Simulation summary

compound, symmetry, system, theory, remark, surface energy [J m-2]
(0 1 1) MnSiB surface, "P2_1/m, No. 11", -, r²SCAN, -, 2.1
(1 1 1) NiScSi2 surface, "Cmcm, No. 63", nonmagnetic calculation, r²SCAN, -, 1.6
(2 1 0) Mg4GeP4 surface, "P-43m, No. 215", -, r²SCAN, -, 0.3
(0 1 0) GaAuAg2F6 surface, "C2/m, No. 12", 8.5 Å thick film, r²SCAN, -, 0.3
CdAlSbTe, R3m, (01-18) surface, r²SCAN, -, 0.4
(0001) GdRbS2 surface, "R-3m, No. 166", "terminated by half a plane of Rb, with S beneath", r²SCAN+rVV10, -, 0.6
(2 0 1) Nb5Ba2O9 surface, "P4/mmm, No. 123", -, r²SCAN, -, 1.5
Hf3Ir2CuInSb2, Imm2, (021) surface, r²SCAN, may be polar, 1.9
(01-15) PrGeO surface, "R-3m, No. 166", -, r²SCAN, -, 0.9
(1 0 0) PtIrZr2Si2 surface, "Pmn2_1, No. 31", 3.9 Å thick film, PET-OMAD-S (machine-learned potential), -, 2.4
(0 1 5) Nb3Zr surface, "Immm, No. 71", -, r²SCAN, -, 2.0
(1 1 0) Fe2DyB2 surface, "Fddd, No. 70", -, r²SCAN, -, 2.1